According to r2SCAN meta-GGA, the 151Eu Mössbauer spectrum of orthorhombic Eu2Ge (No. 62) has a mean IS (vs. EuF3) of -7.3 mm/s.